First-principles data

r2SCAN predicts that CsAsO3 [Pbcm, orthorhombic] has a net magnetic moment of 0.00 μB/formula unit.
r2SCAN predicts that intermetallic CaCu2 [Imma, orthorhombic] has a total moment μ_tot of 0.00 μB per formula unit.
r2SCAN+U+rVV10 gives cesium lithium cobalt iodide (CsLiCoI4) [P21/m, monoclinic] a magnetic moment of 0.00 μB per formula unit.
HSE06 predicts that ilmenite CoMnO3 has a net magnetic moment of 0.00 μB per formula unit.